DFT results

DFT-PBEsol predicts that rock-salt PbTe (under biaxial strain of +1% in the (001) plane) has a theoretical lowest direct bandgap of 0.685 eV. Experimentally, unstrained PbTe (rocksalt, Fm-3m) has a smallest direct gap of 0.32 eV (300 K).
PET-OMAD, anharmonic (SCPH), on a structure that the potential relaxed and DFT didn't gives Y2O2Se (space group P-3m1) (temperature: 300) a static ω_min in the supercell (SCPH, ML potential, T = 300 K) of 43 cm-1, a static ω of the softest cell-doubling phonon (T = 300 K, SCPH, ML potential) of 75 cm-1, a σ^A(300 K) from SCPH using an ML potential of 0.21, a vibrational contribution to the free energy at 300 K by SCPH with a machine-learned force field (MLFF) of 12.3 meV/atom and a dynamical stabilization temperature (SCPH, machine-learned potential) of 0.0 K.
PET-MAD-S 1.6+D3(BJ) (machine-learned potential) gives GaAl₂P₃ (space group P3m1) a volume of 20.1 Å^3/atom.
Boltzmann equation in PET-MAD (on a structure that the potential relaxed and DFT didn't) gives K₄BeP₂ (space group R3̄m) (temperature: 300) an average lattice thermal conductivity at 300 K from the Boltzmann transport equation with a machine-learned potential of 1.40 W m⁻¹ K⁻¹, a MLIP-BTE lattice thermal conductivity κ_L in the best-conducting direction at 300 K of 1.40 W m⁻¹ K⁻¹, a lowest principal lattice thermal conductivity (LTC) at 300 K from a phonon BTE calculation with a machine learning potential (MLP) of 1.40 W m⁻¹ K⁻¹, a MLIP-based Boltzmann-transport lattice thermal conductivity anisotropy (highest/lowest direction) at 300 K of 1.05, an average isotopically pure lattice thermal conductivity at 300 K (BTE, machine-learning potential) of 1.40 W m⁻¹ K⁻¹ and a MLIP-predicted mean relative line width of the phonon modes at 300 K from the Peierls-Boltzmann equation of 4.4 %.